First-principles data

Q: What does r2SCAN give for Nd5Hf3N8 in R-3m?
A: The shear modulus is 127 GPa and the modulus of elasticity is 312 GPa.